compound  space group  case  functional  remark  Fermi-surface average of v_F [10⁵ m/s]
trigonal AgSn3  P-3m1  cell parameters taken from AgIn3  DFT-r2SCAN  doubtful  9.549
B2 PdMg  -  -  DFT-PBEsol  doubtful  6.106